Simulation summary

| Crystal | Symmetry | Functional | Result |
|---|---|---|---|
| nickel manganese oxide (Ni5Mn2O8) | No. 71 | r2SCAN+U | volume of the conventional unit cell 297.3 Å³; number of formula units Z 2 |
| GeSnTe3 | No. 162 | r2SCAN+rVV10 | unit cell volume 317.7 Å³; number of formula units Z 2 |